HSE06 hybrid DFT predicts that Cr2Sr3Ge3O12 garnet has a calculated least direct gap of 4.88 eV.